Simulation summary

Cd5S2Se2Te in R3m, rhombohedral was studied in PET-OMat-S (machine-learned potential), where its unit-cell volume (hexagonal axes, 30 atoms) equals 705.0 Å³ and its volume per atom equals 23.50 Å³.
Within HSE06, Ta2CO in P-3m1 is found to have a unit-cell volume (Z = 2) of 89.54 Å³.
Within r2SCAN+rVV10, Rb2HgTeO4 in P4/mmm is found to have a unit-cell volume of 153.7 Å³, a number of formula units Z of 1 and a volume per atom of 19.21 Å³.
Within r2SCAN+rVV10, C10H10Au2Cl2N2S2 in P-1, triclinic is found to have a unit-cell volume of 731.4 Å³, a number of formula units Z of 2 and a volume per atom of 13.06 Å³.
Within MACE-MPA-0 (machine-learned potential), BaZn2PAs in P3m1, trigonal is found to have a unit-cell volume (Z = 1) of 118.7 Å³ and a volume per atom of 23.74 Å³.
columbite-type MgV2O6 in Pbcn, orthorhombic was studied in HSE06, where its unit-cell volume equals 361.1 Å³ and its number of formula units Z equals 4.
Within PBE+D3(BJ), MoSeTe in R3m is found to have a unit-cell volume (hexagonal axes) of 196.0 Å³ and a number of atoms in the cell of 9.
Ni2Cu2Zn in R-3m was studied in HSE06, where its unit-cell volume (hexagonal axes) equals 180.6 Å³ and its number of formula units Z equals 3.